| Compound | Symmetry | System | Theory | Remark | Result |
|---|---|---|---|---|---|
| SrCaFeGeO$_{6}$ | P4/nmm, No. 129 | - | PET-OMat-S (machine-learned potential) | - | volume 11.5 Å³/atom |
| Ca$_{16}$La$_{7}$BeSb$_{8}$O$_{48}$ | P1, No. 1 | - | r2SCANh | - | volume 13.7 Å³/atom |
| NaPu3Cl8 | No. 166 | - | r2SCAN+rVV10 | - | nearest neighbours (Pu–Cl) 2.93 Å; nearest neighbours (Na–Cl) 2.94 Å |
| Mg$_{4}$AgGa$_{3}$ | Pmma, No. 51 | - | r²SCAN | elastically unstable | density 4.67 g/cm³ |
| YScV$_{2}$O$_{8}$ | I$\bar{4}$m2, No. 119 | - | SG4 | - | volume 12.4 Å³/atom |
| Am$_{5}$S$_{6}$ | C2/m, No. 12 | - | HSE06 | - | computed gap of one spin 3.58 eV |
| Rb$_{3}$Zr$_{2}$P$_{5}$S$_{18}$ | Cc, No. 9 | - | r2SCAN+rVV10 | - | distance to the next valence band 0.00 eV |
| BaAg$_{2}$Se$_{2}$ | I4/mmm, No. 139 | - | r²SCAN | - | lowest optical phonon at the zone centre (negative if imaginary) 47.94 cm⁻¹ |
| MnGaF5·2H2O | Imma | - | r2SCAN+U | - | vibrational free energy (50 K) 134 meV/atom; vibrational free energy (100 K) 132 meV/atom; vibrational free energy (200 K) 123 meV/atom; vibrational free energy (298 K) 107 meV/atom; vibrational free energy (600 K) 25 meV/atom; vibrational free energy (1000 K) -132 meV/atom |
| V(110) on an As$_{2}$Te$_{3}$(001) substrate | - | - | r2SCAN+rVV10 | - | shortest distance across 2.49 Å; interface dipole 1.05 eV |
| Mg$_{2}$Ag$_{5}$Ga$_{4}$ | Immm, No. 71 | - | r²SCAN | - | absorption of a small sphere in water (400 to 700 nm) 13 μm²/μm³; absorption of a small sphere in water (700 to 1350 nm) 3.5 μm²/μm³ |
| BaCu$_{2}$Bi$_{4}$ | Cmmm, No. 65 | - | r2SCAN+D3(BJ) | - | volume 27.9 Å³/atom |
| Mg2AlIn3O8 | R-3m | on the lattice of Mg2AlGa3O8 | r²SCAN | - | static permittivity 7.3 |
| CaMg2In5 | I4/mmm | - | r²SCAN | - | electrons per atom (filled shells, In 5s) 1.4; band centre from the Fermi level (filled shells, In 5s) -5.16 eV; electrons per atom (filled shells, In 5p) 2.4; band centre from the Fermi level (filled shells, In 5p) -2.86 eV |
| Mg$_{3}$PdAu$_{2}$Ga$_{3}$ | P$\bar{6}$2m, No. 189 | - | r²SCAN | metallic, and in good metals electrons carry most of the heat | bulk over shear modulus 2.60; longitudinal sound speed 4.01 km/s; transverse sound speed 2.02 km/s; mean sound speed 2.27 km/s; Debye temperature 262 K; minimum lattice thermal conductivity 0.68 W/(m K) |
| ordered Sn$_{0.875}$Ge$_{0.125}$O$_{2}$ | Immm, No. 71 | - | HSE06 | - | energy of formation -1.67 eV/atom |
| WTeSe on ZrSe2 | - | - | HSE06 with r2SCAN's spin-orbit shift | - | computed lower sheet's gap 1.08 eV; computed upper sheet's gap 1.49 eV |
| CuNiO$_{3}$ | R3c, No. 161 | (0001) facet | r²SCAN | may be polar | surface energy 1.18 J/m2 |
| tetragonal cesium uranium selenide Cs4USe5 | I4, no. 79 | temp. 300 K | r2SCAN+rVV10 | - | lattice thermal conductivity 0.55 W/(m K); isotopically pure lattice thermal conductivity 0.56 W/(m K); lattice thermal conductivity in 100 nm grains 0.45 W/(m K); lattice thermal diffusivity 0.54 mm²/s; isochoric heat capacity 1.02 MJ/(m³ K); heat capacity weighted anharmonic linewidth percent of frequency 4.3 |
| Ca3Cu2In9 | Immm | - | r²SCAN | - | states at the Fermi level 0.30 per eV per atom |
| ordered CdS$_{0.75}$Te$_{0.25}$ | Amm2, No. 38 | - | r²SCAN | - | volume 27.7 Å³/atom |
| CoNi4Rh4 | I4/mmm | - | r²SCAN | - | interband ε2 (0.5 eV) 124; interband ε2 (0.75 eV) 80; interband ε2 (1 eV) 62; interband ε2 (1.25 eV) 53; interband ε2 (1.5 eV) 41; interband ε2 (2 eV) 28 |
| Zn$_{4}$MnO$_{5}$ | Cm, No. 8 | - | r2SCAN+U | - | volume 12.1 Å³/atom |
| NaPb$_{2}$MnF$_{11}$ | C2/m, No. 12 | - | r2SCAN+U | - | electron mass (along c) 0.55 m_e; electron mass (along b) 0.65 m_e; electron mass (normal to the bc plane) 0.90 m_e |